r2SCAN with HSE06 band edges gives aluminum-site beryllium in aluminum selenide (Al2Se3) (Cc) (site at 0.16 0.4 0.49, multiplicity 4, Wyckoff letter a) (remark: further charges may be stable) a ZPL of the conduction-band-to-defect transition (initial charge state 0) of 2.12 eV, a Franck-Condon shift dFC for capture of an electron by a center of charge 0 of 0.41 eV, a mean phonon energy ħω for electron capture at q = 0 of 40 meV, a S (Huang–Rhys, lower bound) for e⁻ capture at q = 0 of 10.1, a classical barrier for electron capture by multiphonon emission at a center of charge 0 of 1.80 eV and a photoluminescence peak energy for radiative recombination of a conduction-band electron with the defect in charge state 0 of 1.71 eV.
r2SCAN with HSE06 band edges gives oxygen-site nitrogen in Y3ScO6 (Cmc2_1) (site at 0 0.48 0.83, multiplicity 4, Wyckoff letter a) a ZPL of the conduction-band-to-defect transition (initial charge state 0) of 3.30 eV, a Franck-Condon shift dFC for capture of an electron by a center of charge 0 of 1.08 eV, a mean phonon energy ħω for electron capture at q = 0 of 59 meV, a S (Huang–Rhys, lower bound) for e⁻ capture at q = 0 of 18.4 and a photoluminescence peak energy for radiative recombination of a conduction-band electron with the defect in charge state 0 of 2.22 eV.
r2SCAN with HSE06 band edges predicts that a nitrogen vacancy in Zn2GeSiN4 (P2_1) (site at 0.44 0.87 0.39, multiplicity 2, Wyckoff letter a) (remark: further charges may be stable) has a zero-phonon transition energy for hole capture by the q = 0 defect of 2.82 eV, a relaxation energy E_rel (hole capture, initial charge 0) of 0.59 eV, an average vibrational quantum for hole capture by a center of charge 0 of 56 meV, a lower bound on the electron–phonon coupling strength (Huang–Rhys S) for hole capture at defect charge 0 of 10.6, a classical hole capture barrier (q = 0) of 2.08 eV and a vertical emission energy for radiative hole capture by the 0 state of 2.22 eV.
r2SCAN with HSE06 band edges gives interstitial Sn in Al4SnO7 (Pmn21) (remark: further charges may be stable) a ZPL of the conduction-band-to-defect transition (initial charge state +2) of 2.74 eV, a Franck-Condon shift dFC for capture of an electron by a center of charge +2 of 2.09 eV, a mean phonon energy ħω for electron capture at q = +2 of 19 meV, a S (Huang–Rhys, lower bound) for e⁻ capture at q = +2 of 108.0 and a classical barrier for electron capture by multiphonon emission at a center of charge +2 of 0.05 eV.
DD-RSH-CAM gives interstitial Zn in HfSiO4 (I41/amd) a zero-phonon transition energy for hole capture by the q = +1 defect of 6.56 eV, a relaxation energy E_rel (hole capture, initial charge +1) of 1.29 eV, an average vibrational quantum for hole capture by a center of charge +1 of 80 meV, a classical hole capture barrier (q = +1) of 5.38 eV, a vertical emission energy for radiative hole capture by the +1 state of 5.27 eV and a luminescence band width at 300 K for capture of a hole by the defect with charge +1 of 0.79 eV.
r2SCAN with HSE06 band edges gives a strontium vacancy in SrLaInO4 (Pca2_1) a ZPL of the conduction-band-to-defect transition (initial charge state -1) of 3.04 eV, a Franck-Condon shift dFC for capture of an electron by a center of charge -1 of 1.33 eV, a mean phonon energy ħω for electron capture at q = -1 of 40 meV, a S (Huang–Rhys, lower bound) for e⁻ capture at q = -1 of 32.9, a classical barrier for electron capture by multiphonon emission at a center of charge -1 of 0.56 eV and a photoluminescence peak energy for radiative recombination of a conduction-band electron with the defect in charge state -1 of 1.72 eV.
r2SCAN with HSE06 band edges gives oxygen-site fluorine in silica (SiO2) (Cc) (site at 0.44 0.44 0.02, multiplicity 4, Wyckoff letter a) a zero-phonon transition energy for hole capture by the q = 0 defect of 4.82 eV, a relaxation energy E_rel (hole capture, initial charge 0) of 2.96 eV, an average vibrational quantum for hole capture by a center of charge 0 of 55 meV, a lower bound on the electron–phonon coupling strength (Huang–Rhys S) for hole capture at defect charge 0 of 53.8, a classical hole capture barrier (q = 0) of 0.29 eV and a vertical emission energy for radiative hole capture by the 0 state of 1.87 eV.
r2SCAN+rVV10 with HSE06 band edges gives Se on Cl's site in AuCl (I41/amd) a zero-phonon transition energy for hole capture by the q = -1 defect of 1.12 eV, a relaxation energy E_rel (hole capture, initial charge -1) of 0.14 eV, an average vibrational quantum for hole capture by a center of charge -1 of 17 meV and a vertical emission energy for radiative hole capture by the -1 state of 0.98 eV.
DD-RSH-CAM gives hydrogen at an interstitial site in powellite (calcium molybdate) a zero-phonon transition energy for hole capture by the q = 0 defect of 4.50 eV, a relaxation energy E_rel (hole capture, initial charge 0) of 1.21 eV, an average vibrational quantum for hole capture by a center of charge 0 of 86 meV, a lower bound on the electron–phonon coupling strength (Huang–Rhys S) for hole capture at defect charge 0 of 14.1, a classical hole capture barrier (q = 0) of 2.22 eV and a vertical emission energy for radiative hole capture by the 0 state of 3.28 eV.
r2SCAN with HSE06 band edges predicts that titanium-site manganese in sillenite Bi12TiO20 has a zero-phonon transition energy for hole capture by the q = -2 defect of 2.11 eV.
r2SCAN with HSE06 band edges gives sulfur-site nitrogen in Ag2MgSnS4 (P-42m) a zero-phonon transition energy for hole capture by the q = -1 defect of 0.90 eV, a relaxation energy E_rel (hole capture, initial charge -1) of 0.24 eV and a vertical emission energy for radiative hole capture by the -1 state of 0.65 eV.
DD-RSH-CAM predicts that titanium-site niobium in ilmenite-type zinc metatitanate (R-3) has a zero-phonon transition energy for hole capture by the q = 0 defect of 4.41 eV, a relaxation energy E_rel (hole capture, initial charge 0) of 1.16 eV, an average vibrational quantum for hole capture by a center of charge 0 of 76 meV, a lower bound on the electron–phonon coupling strength (Huang–Rhys S) for hole capture at defect charge 0 of 15.4, a classical hole capture barrier (q = 0) of 2.26 eV and a vertical emission energy for radiative hole capture by the 0 state of 3.24 eV.